Q: What does r²SCAN give for Cu$_{2}$HfS$_{5}$Sr$_{2}$ (space group C2/m) (300 K)?
A: The 3rd-order/2nd-order force ratio in percent for thermal displacements with classical statistics is 22, the percentage of the inverse lifetime of heat-carrying phonons due to four-phonon collisions is 14 and the wave-like tunneling share of κ$_{L}$ in percent is 12.

Task: estimate the r²SCAN+U+rVV10 result for AgBr$_{8}$Mn$_{2}$Rb (space group P-3).
Answer: 4d-projected local density of states at the Fermi level per eV per silver atom 0.18, 3d-projected local density of states at the Fermi level per eV per manganese atom 0.093 and 4p-projected local density of states at the Fermi level per eV per bromine atom 0.25

Task: estimate the r²SCAN+U result for Ca$_{3}$Cr$_{2}$O$_{7}$ (space group Cmc2$_{1}$).
Answer: vibrational Helmholtz energy A$_{vib}$ at 50 K 65 meV atom⁻¹, vibrational Helmholtz energy A$_{vib}$ at 100 K 64 meV atom⁻¹, vibrational Helmholtz energy A$_{vib}$ at 200 K 56 meV atom⁻¹, vibrational Helmholtz energy A$_{vib}$ at 298 K 40 meV atom⁻¹, vibrational Helmholtz energy A$_{vib}$ at 600 K -44 meV atom⁻¹ and vibrational Helmholtz energy A$_{vib}$ at 1000 K -211 meV atom⁻¹

Task: estimate the r²SCAN+rVV10 result for BaNiSr$_{2}$ (space group Cmcm).
Answer: per-atom electron population of the occupied Ba(5p) states 6.0, barium 5p band centre (filled states only, Fermi level at zero) -14.07 eV, per-atom electron population of the occupied Ni(3d) states 9.2 and nickel 3d band centre (filled states only, Fermi level at zero) -1.28 eV

Q: What does r²SCANh give for EuZnGeS4 (space group Fddd)?
A: The net spin moment is 0.5 μB per atom.

Task: estimate the r²SCAN+U result for FeO$_{12}$P$_{3}$TiZn (space group R3c).
Answer: shear modulus μ 57.1 GPa, tensile modulus 152 GPa, Poisson's ratio (μ) 0.33, D$_{calc}$ 3.48 g/cm3, incompressibility K 145 GPa and universal elastic anisotropy (A$_{U}$) 0.32

Q: What does r²SCAN+U give for CoCuF$_{4}$ (space group Cmmm)?
A: The computed minimum vertical gap between the valence and conduction bands is 0.50 eV.

Q: What does r²SCAN give for Cu$_{9}$Mg$_{2}$Sm (space group P6$_{3}$/mmc)?
A: The plasma frequency ω$_{p}$ is 4.05 eV, the r.m.s. Fermi speed is 4.66 ×10⁵ m/s, the ρ$_{0λ}$ product is 15.2 ×10⁻¹⁶ Ω m², the plasma frequency along the direction where it is lowest is 3.32 eV, the maximum plasma frequency is 5.22 eV and the ρλ product along the best axis is 9.56 ×10⁻¹⁶ Ω m².

Q: What does PBE0 give for tsumgallite (GaHO$_{2}$)?
A: The computed minimum vertical gap between the valence and conduction bands is 6.21 eV and the D$_{calc}$ is 5.19 g/cm3.
As measured, GaHO2 (Pnma) has a density of 5.23 g/cm³ (orthorhombic, 298 K). As measured, GaHO2 (α, orthorhombic, Pnma) has an optical gap of 5.27 eV (direct allowed, sol-gel film on quartz annealed at 300 C, UV-VIS absorption).

Task: estimate the PET-OMat-S (machine-learned potential) result for TaCu2Al3 (space group P4/mmm) (remark: without LO-TO splitting).
Answer: maximum zone-center phonon frequency (no LO-TO splitting) 293 cm-1

Q: What does r²SCAN give for CNi$_{2}$Rh$_{4}$Sc$_{2}$ (space group I4/mmm)?
A: The magnetic moment at the Sc site is -0.05 μ_B, the magnetic moment at the Ni site is 0.41 μ_B and the magnetic moment at the Rh site is 0.17 μ_B.

Task: estimate the r²SCAN+rVV10 result for alpha-As2Te3 (space group C2/m).
Answer: shear modulus μ 18 GPa and tensile modulus 45 GPa